First-principles data

1. In₄CdP₄S (space group R3m): GW (G0W0 from r²SCAN) calculated direct band gap 1.35 eV, Z factor at the valence band edge 0.76, quasiparticle weight at the conduction band minimum 0.78, calculated band gap in the presence of spin-orbit coupling 1.32 eV, calculated smallest same-k valence-to-conduction gap with SOC 1.32 eV
2. C₁₄H₁₅NO₂S (space group P-1): r²SCAN+rVV10 me* (DOS) 8.3 m_0, Nc at 300 K 6.1e+20 cm⁻³, energy separation to the next conduction band 0.01 eV, effective mass of a hole (m*h) 9.7 m_0, m*_DOS,h 12 m_0, effective valence band density of states (300 K) 1.1e+21 cm⁻³
3. scheelite-type LuVO4 (space group I41/a), +0.5% biaxial strain in the (110) plane: DFT-PBEsol static k value 17
4. RbNdO2 (space group R-3m), at 300 K: DFT (r2SCAN) cubic-to-harmonic force ratio in percent at classical thermal displacements 20, percent 4-phonon contribution to τ⁻¹ of heat-carrying phonons 14, percentage of κ_lat carried by phonon coherences 3